Calculated properties

Na2Li2Cu4S5 (R-3m); r²SCAN, from the optical spectrum; plasma energy of the free electrons 2.57 eV
Li3SrGeN2 (P21/m), wavelength: 633, thickness: 10; r²SCAN+rVV10, from the optical spectrum; plasma energy of the free electrons 2.94 eV
VCrB2 (Amm2); r²SCAN, from the optical spectrum; plasma energy of the free electrons 4.99 eV
CrB-type SrSi; r²SCAN, from the optical spectrum; plasma energy of the free electrons 2.39 eV